Computed values

PET-OMat-S (machine-learned potential) run on AlInAsSb in R3m, #160 finished: volume of the unit cell (hexagonal axes) = 356.8 Å³, number of formula units Z = 3, volume per atom = 29.73 Å³
hybrid DFT (HSE06) run on CsMgP in P4/nmm finished: volume of the unit cell = 176.0 Å³, number of formula units Z = 2